Calculated properties

DFT (r2SCAN) gives MgTi3O (space group Cmcm) a unit cell volume of 296.8 Å³ and a number of atoms in the cell of 20.